CoRuSi₂ (#4) / DFT (PBEsol) / cell volume V (Z = 2): 94.98 Å³ / volume per atom: 11.87 Å³
InYOS₂ (#129) / DFT (PBEsol) / cell volume V: 188.0 Å³ / number of atoms in the cell: 10 / volume per atom: 18.80 Å³
PuAcSe₂ (#166) / r²SCAN+rVV10 / cell volume V (hexagonal axes): 340.8 Å³ / number of atoms in the cell: 12
barium disulfide (BaS₂) (#15) / SevenNet-l3i5 (machine-learned potential) / cell volume V: 365.1 Å³ / number of formula units Z: 4
Bi₂CdO₆ (#31) / DFT (PBE) / cell volume V: 269.1 Å³ / number of formula units Z: 2
SnHfSrBaO₆ (#216) / DFT (PBE) / cell volume V: 575.1 Å³ / number of formula units Z: 4
HfNb2 (Cmmm) / DFT (PBEsol) / cell volume V: 225.5 Å³ / number of atoms in the cell: 12
IrLu₃O (#167) / DFT (PBEsol) / cell volume V (hexagonal axes, Z = 6): 546.2 Å³
MoTaS₃Te (#156) / optB86b-vdW (remark: doubtful) / cell volume V (6 atoms): 121.1 Å³ / volume per atom: 20.18 Å³
CaK₂H₂Br₂ (#123) / PBE+D3(BJ) / cell volume V: 195.8 Å³ / number of formula units Z: 1 / volume per atom: 27.97 Å³
In₄PAs₃ (#7) / MACE-MPA-0 (machine-learned potential) / cell volume V (16 atoms): 461.5 Å³
lead hafnium oxide (PbHfO₃) (#99) / DFT (PBE) / cell volume V: 71.90 Å³ / number of atoms in the cell: 5